PET-OMat-S (machine-learned potential) gives ZrV2Te4 in C2/m a conventional cell volume (14 atoms) of 367.8 Å³. r2SCAN+U gives RbPu₂F₈ in C2/m, #12 a unit cell volume of 344.7 Å³, a number of formula units Z of 2 and a volume per atom of 15.67 Å³. r2SCAN+rVV10 gives CaGdHg2 in Fm-3m a cell volume (16 atoms) of 409.0 Å³. GGA-PBEsol predicts that NaLiAu₂Pb₂Te₄ in P2, #3 has a unit cell volume (10 atoms) of 293.4 Å³.